Simulation summary

RuPtNi$_2$Ge$_4$ (Pm) | MACE-MPA-0 (machine-learned potential) | unit-cell volume (8 atoms): 120.3 Å³ | volume per atom: 15.04 Å³
Co$_3$PdB$_2$ (Fmm2) | PBEsol | unit-cell volume (Z = 4): 220.6 Å³